Computed values

Formula  Symmetry  Method  Formation energy [eV/atom]
monoclinic SrOsOF$_{4}$  No. 15  DFT-r2SCAN  -2.65